## Zn₁₇MgSr (R3m)
DFT (r2SCAN) results
volume per atom: 15.8 A^3/atom

## PtGeO₄ (P2/m)
DFT (r2SCAN) results
volume per atom: 10.1 A^3/atom

## Bi₂BaAs (C2/m)
MACE-MPA-0 (machine-learned potential) results
volume per atom: 35.5 A^3/atom

## Tm6GaSb2 (P-62m)
DFT (r2SCAN) results
volume per atom: 26.2 A^3/atom

## AgTe2O5 (C2/c)
rev-vdW-DF2 results
volume per atom: 15.1 A^3/atom

## Sr₂OSe (P4/nmm)
BEEF-vdW results
volume per atom: 25.9 A^3/atom

## AlZn₃Sc₂ (Fmmm)
DFT (r2SCAN) results
volume per atom: 17.4 A^3/atom

## PbSnNb₁₀ (C2/m), -0.75% [100] uniaxial strain
DFT (r2SCAN) results
volume per atom: 18.6 A^3/atom